{"compound": "CaHfN2", "space_group": "Pmmn, #59", "method": "BLYP", "unit-cell volume [Å³]": 131.5, "number of formula units Z": 2}
{"compound": "NbVSi4", "space_group": "P2, #3", "method": "r2SCAN", "unit-cell volume [Å³]": 244.8, "number of atoms in the cell": 18}
{"compound": "NdCo2Pb2", "space_group": "P4/nmm, #129", "method": "PBE", "unit-cell volume (Z = 2) [Å³]": 215.0, "volume per atom [Å³]": 21.50}
{"compound": "full-Heusler NbFe2Al", "space_group": "Fm-3m, #225", "method": "MACE-MPA-0 (machine-learned potential)", "unit-cell volume (16 atoms) [Å³]": 208.0}
{"compound": "Ta2InC", "space_group": "P63/mmc, #194", "method": "LAK", "unit-cell volume [Å³]": 128.2, "number of atoms in the cell": 8}
{"compound": "CdI2-type MgI2", "method": "CHGNet 0.3.0+D3(BJ) (machine-learned potential)", "unit-cell volume (Z = 1) [Å³]": 99.48}
{"compound": "ZnBe2N2", "space_group": "R3m, #160", "method": "HSE06", "unit-cell volume (hexagonal axes, 15 atoms) [Å³]": 122.2}
{"compound": "Nb2VO3", "space_group": "P4/mmm, #123", "method": "PBEsol", "unit-cell volume [Å³]": 69.00, "number of formula units Z": 1}